DFT results

At the r²SCAN+U level, Mn(OH)F (Pmn21, #31) shows a site magnetic moment (max.) of 4.26 μ_B, a Js of 0.00 T and an energy by which FM order is favored over the best competing order of -25 meV per magnetic atom.